First-principles data

| crystal | symmetry | system | functional | result |
|---|---|---|---|---|
| Bi3InSn2Se8 | C2/m | Mg on In's site, in the growth that favours it most | r²SCAN+rVV10 with HSE06 band edges | formation energy in the 0 charge state with the Fermi level at the valence band maximum 0.82 eV; formation energy in the -1 charge state with the Fermi level at the valence band maximum 0.82 eV |
| NdPt | Cmcm | - | r2SCAN | plasma frequency along the a axis 5.4 eV; plasma frequency along the b axis 4.2 eV; c-axis plasma frequency 6.1 eV |